Simulation summary

With DFT-r2SCAN, we obtain for TiV2Sn (Ama2) a maximum sphere-projected spin moment of 1.65 Bohr magnetons and an energy difference E_non-AM − E_AM between the most stable non-altermagnetic and altermagnetic orders of -35 meV per magnetic atom. Calculations on Au6MnMg5 (Immm) with DFT-r2SCAN yield a maximum sphere-projected spin moment of 4.24 Bohr magnetons. Calculations on beta-VSr2O4 with r²SCAN+U yield a maximum sphere-projected spin moment of 0.72 Bohr magnetons, a mean spin-splitting energy over the uppermost 1 eV of the occupied bands of 0.001 eV, an average spin splitting within 1 eV above the conduction band minimum of 0.002 eV and an energy difference E_non-AM − E_AM between the most stable non-altermagnetic and altermagnetic orders of 0.7 meV per magnetic atom. With DFT-r2SCAN, we obtain for CrRuIr6 (P4/mmm) a maximum sphere-projected spin moment of 2.48 Bohr magnetons. With DFT-r2SCAN, we obtain for CuCoZr4 (P4/mmm) a maximum sphere-projected spin moment of 1.54 Bohr magnetons. With DFT-r2SCAN, we obtain for PaScAgS4 (Imma) a maximum sphere-projected spin moment of 0.90 Bohr magnetons and an energy difference E_non-AM − E_AM between the most stable non-altermagnetic and altermagnetic orders of -2.1 meV per magnetic atom. Calculations on Cr2VSi (Ama2) with DFT-r2SCAN yield a maximum sphere-projected spin moment of 0.98 Bohr magnetons and an energy difference E_non-AM − E_AM between the most stable non-altermagnetic and altermagnetic orders of -4.7 meV per magnetic atom. Calculations on Y2CoSe (Cmcm) with DFT-r2SCAN yield a maximum sphere-projected spin moment of 1.56 Bohr magnetons. With r²SCAN+U, we obtain for Ba2FeO4 (Pnma) a maximum sphere-projected spin moment of 2.99 Bohr magnetons and an energy difference E_non-AM − E_AM between the most stable non-altermagnetic and altermagnetic orders of -11 meV per magnetic atom. Calculations on LaFeSi2 (Cmcm) with DFT-r2SCAN yield a maximum sphere-projected spin moment of 2.28 Bohr magnetons. With r²SCAN+U, we obtain for NiRb2F4 (I4/mmm) a maximum sphere-projected spin moment of 1.74 Bohr magnetons. With DFT-r2SCAN, we obtain for Tl2PdF8 (C2/m) a maximum sphere-projected spin moment of 1.34 Bohr magnetons.